formula; space group; method; result
In2O (indium(I) oxide); Imma; r2SCAN; unit cell volume (Z = 16) 1078 Å³
Cu2Si2Y; I4/mmm; r2SCAN+SOC; "unit cell volume 155.8 Å³; number of formula units Z 2"